formula; symmetry; case; method; remark; result
intermetallic YPd2Mg3; P6/mmm, no. 191; -; HSE03; -; density of states within about 0.2 eV of the Fermi level 0.548 states/eV per atom
intermetallic Ta5Mn4Ni; P4/mmm, no. 123; biaxially strained by +1% in the (001) plane; PBEsol; -; "density of states within about 0.2 eV of the Fermi level 0.616 states/eV per atom; energy relative to the unstrained cell 3.277 meV/atom; mean in-plane stress, positive in tension 3.554 GPa"
Y2Cu6B; Fm-3m; -; HSEsol; -; density of states within about 0.2 eV of the Fermi level 0.559 states/eV per atom
V2CSb; P6_3/mmc, no. 194; biaxially strained by +3% in the (0001) plane; v2-sregTM; -; density of states within about 0.2 eV of the Fermi level 0.956 states/eV per atom
cadmium lead arsenide CdPbAs2; P-4m2, no. 115; lattice parameters set to CdSnAs2 values; PBEsol; -; density of states within about 0.2 eV of the Fermi level 0.133 states/eV per atom
intermetallic Ti5RuFe4; P4/mmm, no. 123; -; MGGAC; -; density of states within about 0.2 eV of the Fermi level 0.178 states/eV per atom
intermetallic Ti2IrAl3; Cmmm, no. 65; -; r2SCAN; -; density of states within about 0.2 eV of the Fermi level 0.612 states/eV per atom
intermetallic NiCuAl2; R3m, no. 160; -; HSE06; -; "density of states within about 0.2 eV of the Fermi level 0.252 states/eV per atom; mean Fermi velocity 7.699 10⁵ m/s"
anti-NiAs-type NbN; -; P = 1.5 GPa, initial structure type NiAs; LDA; -; "density of states within about 0.2 eV of the Fermi level 0.299 states/eV per atom; mean Fermi velocity 4.623 10⁵ m/s"
uranium tungsten nitride UWN4; P4/mmm, no. 123; -; SG4; -; density of states within about 0.2 eV of the Fermi level 0.371 states/eV per atom
chromium iridium selenide CrIrSe; Cmcm, no. 63; lattice parameters set to CrIrTe values; HSE12; -; density of states within about 0.2 eV of the Fermi level 0.212 states/eV per atom
intermetallic SrCu2Sn2; C2/m, no. 12; uniaxial [001] strain of +2%; r2SCAN+D3(BJ); -; "density of states within about 0.2 eV of the Fermi level 0.359 states/eV per atom; energy relative to the unstrained cell 2.766 meV/atom; uniaxial stress, positive in tension 2.223 GPa"
intermetallic ScV2; P6/mmm, no. 191; biaxially strained by +2% in the (0001) plane; optPBE-vdW; -; "density of states within about 0.2 eV of the Fermi level 1.030 states/eV per atom; mean Fermi velocity 2.701 10⁵ m/s; mean in-plane stress, positive in tension 4.555 GPa"
HfCuNi; I4mm; on the lattice of HfPdNi; optPBE-vdW; -; "density of states within about 0.2 eV of the Fermi level 0.426 states/eV per atom; mean Fermi velocity 4.745 10⁵ m/s"
L12 Pd3Ti; -; -; HSE06; -; "density of states within about 0.2 eV of the Fermi level 0.239 states/eV per atom; mean Fermi velocity 4.613 10⁵ m/s"
intermetallic Ca5Au4Mg; P4/mmm, no. 123; uniaxial [001] strain of -2.4%; r2SCAN; doubtful; "density of states within about 0.2 eV of the Fermi level 0.646 states/eV per atom; energy relative to the unstrained cell 1.941 meV/atom"